Calculated properties

crystal	space group	system	observed	theory	remark	result
GaAs	-	-	electronic permittivity 10.89 (listed as refractive index squared)	r²SCAN	-	r2SCAN electronic dielectric constant 11.46
tetragonal Zr4CoBi2	I4/mcm, #140	-	-	r²SCAN	-	imaginary part of the interband dielectric function at 0.5 eV 38; imaginary part of the interband dielectric function at 0.75 eV 37; imaginary part of the interband dielectric function at 1 eV 32; imaginary part of the interband dielectric function at 1.25 eV 29; imaginary part of the interband dielectric function at 1.5 eV 25; imaginary part of the interband dielectric function at 2 eV 20
cubic TiAuNiAl	F-43m, #216	-	-	r²SCAN	-	density 9.418 g/cm^3; ⟨dNN⟩ 2.665 angstrom; lattice parameter along the a axis 6.154 angstrom; mean distance d_avg of the 8 nearest atoms from the Au site 2.665 angstrom
cubic HfNiGe	F-43m, #216	for T = 600 K	-	r²SCAN	-	median phonon MFP for thermal transport 55 nm; median vg of heat-carrying phonons 2.8 km/s; median phonon lifetime (heat-carrying modes) 17 ps
tetragonal Mn2Au(001) on a trigonal SnSe2(0001) substrate	-	-	-	r2SCAN+rVV10 with HSE06 band edges	this method failed a lab check: a barrier's change between two metals on one substrate	Ec − EF at the interface 0.43 eV; EF − Ev at the interface 0.84 eV
Al5As2P3	R3m	-	-	GGA-PBEsol	-	effective mass of electrons 0.32 m_e
monoclinic Ru2SeS3	P21, #4	bismuth dopant on a ruthenium site	-	a hydrogen-like model (on r2SCAN's band mass)	a hydrogen-like estimate	donor transition level below the conduction band minimum 0.01 eV
Sr2MgPt2In3	Cm	-	-	r²SCAN	-	average Sr Bader charge 1.35 e; average Mg Bader charge 1.39 e; average Pt Bader charge -1.88 e; average In Bader charge -0.11 e